Computed values

TiPb3O5 (P2_1) / r2SCAN meta-GGA / depth of the self-trapped electron's level 1.01 eV / electron self-trapping energy 0.02 eV
BaSrZrSnO6 (F-43m) / r2SCAN meta-GGA / depth of the self-trapped electron's level 1.93 eV / electron self-trapping energy 0.58 eV / self-trapping energy of an electron on a metal or metalloid 0.58 eV